Computed values

* Cu44Zr44Al8Co2Hf2 metallic glass (at.%): r²SCAN (remark: a learned potential made the glass; this method failed its lab check) lattice component of the thermal conductivity at 300 K 0.60 W/m·K
* amorphous Co89Hf11: r²SCAN (remark: a learned potential made the glass; some cells are partly ordered; this method failed its lab check) lattice component of the thermal conductivity at 300 K 0.76 W/m·K
* amorphous Co56B28Hf10Ni6: r²SCAN (remark: a learned potential made the glass; this method failed its lab check) lattice component of the thermal conductivity at 300 K 0.67 W/m·K